formula  space group  case  theory  remark  result
monoclinic hafnium oxide  P2_1/c, no. 14  hafnium–oxygen divacancy (V(Hf)–V(O))  DFT (r2SCAN)  v_Hf–v_O(-4) may not be converged; v_Hf(-4) may not be converged  pair binding energy (energy released on pairing) for (V(Hf)-V(O))⁴⁻ from V(Hf)⁴⁻ + V(O)⁰ 0.35 eV
hexagonal germanium dioxide  -  complex of a P atom occupying a Ge lattice site and a Si atom occupying a Ge lattice site (P(Ge)–Si(Ge))  DFT (r2SCAN)  P_Ge–Si_Ge(-1) has rearranged away from the named sites; the host may rearrange around P_Ge–Si_Ge(-1); the host may rearrange around P_Ge(-1)  pair binding energy (energy released on pairing) for (P(Ge)-Si(Ge))⁻ from P(Ge)⁻ + Si(Ge)⁰ 0.01 eV
boron nitride (BN)  F-43m, no. 216  complex of a C atom occupying a N lattice site and a Mg atom occupying a B lattice site (C(N)–Mg(B))  hybrid DFT (HSE06)  -  pair binding energy (energy released on pairing) for (C(N)-Mg(B))⁺ from C(N)⁺ + Mg(B)⁰ 1.52 eV; pair binding energy (energy released on pairing) for (C(N)-Mg(B))⁰ from C(N)⁰ + Mg(B)⁰ 1.79 eV; pair binding energy (energy released on pairing) for (C(N)-Mg(B))⁻ from C(N)⁰ + Mg(B)⁻ 0.77 eV; pair binding energy (energy released on pairing) for (C(N)-Mg(B))²⁻ from C(N)⁻ + Mg(B)⁻ -2.32 eV
wurtzite gallium nitride  P6_3mc, no. 186  complex of a B atom occupying a Ga lattice site and a N self-interstitial (B(Ga)–N(i))  DFT (r2SCAN)  -  pair binding energy (energy released on pairing) for (B(Ga)-N(i))³⁺ from B(Ga)⁺ + N(i)²⁺ 1.58 eV; pair binding energy (energy released on pairing) for (B(Ga)-N(i))²⁺ from B(Ga)⁰ + N(i)²⁺ 1.36 eV; pair binding energy (energy released on pairing) for (B(Ga)-N(i))⁺ from B(Ga)⁰ + N(i)⁺ 0.97 eV; pair binding energy (energy released on pairing) for (B(Ga)-N(i))⁰ from B(Ga)⁰ + N(i)⁰ 1.46 eV; pair binding energy (energy released on pairing) for (B(Ga)-N(i))⁻ from B(Ga)⁰ + N(i)⁻ 1.60 eV
α-quartz silica  P3_221, no. 154  complex of a B atom occupying a Si lattice site and a B atom occupying a Si lattice site (B(Si)–B(Si))  hybrid DFT (HSE06)  -  pair binding energy (energy released on pairing) for E_F = E_v + E_g/2 -1.33 eV; pair binding energy (energy released on pairing) for n-type limit, E_F = E_c -1.37 eV
wurtzite AlN  P63mc  B on Al's site next to Ge on Al's site  PBE0  -  pair binding energy (energy released on pairing) for (B(Al)-Ge(Al))⁺ from B(Al)⁰ + Ge(Al)⁺ 0.08 eV; pair binding energy (energy released on pairing) for (B(Al)-Ge(Al))⁻ from B(Al)⁰ + Ge(Al)⁻ 0.67 eV
4H-silicon carbide  -  complex of a vanadium atom occupying a Si lattice site and a C self-interstitial  hybrid DFT (HSE06)  -  pair binding energy (energy released on pairing) for p-type limit, E_F = E_v 0.94 eV; pair binding energy (energy released on pairing) for E_F = E_v + E_g/2 2.17 eV; pair binding energy (energy released on pairing) for n-type limit, E_F = E_c 1.16 eV; pair binding energy (energy released on pairing) for neutral pair from neutral constituents 2.17 eV
IGZO (InGaZnO4)  P2/m, no. 10  complex of a Zn antisite on the Ga site and an In monovacancy (Zn(Ga)–V(In)), compositionally ordered alloy  PBE0  Zn_Ga–v_In can rearrange into a lower defect  pair binding energy (energy released on pairing) for (Zn(Ga)-V(In))³⁻ from Zn(Ga)⁻ + V(In)²⁻ -0.46 eV
beta-gallium oxide  -  complex of a S atom occupying an O lattice site and a H interstitial defect (S(O)–H(i))  DFT (r2SCAN)  S_O–H_i(+5) may not be converged; the host may rearrange around S_O–H_i(+5); S_O(+4) may not be converged; the host may rearrange around S_O(+4)  pair binding energy (energy released on pairing) for (S(O)-H(i))⁵⁺ from S(O)⁴⁺ + H(i)⁺ -1.02 eV
monoclinic zirconia  P2_1/c, no. 14  complex of a N atom occupying an O lattice site and a Ti atom occupying a Zr lattice site (N(O)–Ti(Zr))  hybrid DFT (HSE06)  -  pair binding energy (energy released on pairing) for (N(O)-Ti(Zr))⁴⁺ from N(O)⁴⁺ + Ti(Zr)⁰ 0.75 eV; pair binding energy (energy released on pairing) for (N(O)-Ti(Zr))²⁺ from N(O)²⁺ + Ti(Zr)⁰ 0.67 eV; pair binding energy (energy released on pairing) for (N(O)-Ti(Zr))⁻ from N(O)⁻ + Ti(Zr)⁰ 0.11 eV; pair binding energy (energy released on pairing) for (N(O)-Ti(Zr))²⁻ from N(O)⁻ + Ti(Zr)⁻ -0.27 eV
corundum (alumina)  -  complex of a Si atom occupying an Al lattice site and a H interstitial defect (Si(Al)–H(i))  DFT (r2SCAN)  Si_Al–H_i(-2) has rearranged away from the named sites  pair binding energy (energy released on pairing) for (Si(Al)-H(i))²⁻ from Si(Al)⁻ + H(i)⁻ 1.53 eV
ordered Hf0.5Zr0.5O2  Pc, no. 7  complex of a Sr atom occupying a Hf lattice site and a Sr atom occupying a Hf lattice site (Sr(Hf)–Sr(Hf)), compositionally ordered alloy  PBE0  Sr_Hf–Sr_Hf(-4) can rearrange into a lower defect  pair binding energy (energy released on pairing) for (Sr(Hf)-Sr(Hf))⁴⁻ from Sr(Hf)²⁻ + Sr(Hf)²⁻ -0.70 eV